Calculated properties

[rev-vdW-DF2] SnWS2Te2 (space group P3m1): unit-cell volume = 141.5 Å³, number of formula units Z = 1, volume per atom = 23.59 Å³
[r²SCAN] sodium indium oxide (Na₅InO₄) (space group C2/m): unit-cell volume (20 atoms) = 307.9 Å³
[SevenNet-0 (machine-learned potential)] intermetallic Ta₂Ru₄CuNi (space group P4/mmm): unit-cell volume (8 atoms) = 115.1 Å³, volume per atom = 14.39 Å³
[MACE-MPA-0+D3(BJ) (machine-learned potential)] K2ZnH2Br2 (space group P4/mmm): unit-cell volume (7 atoms) = 157.6 Å³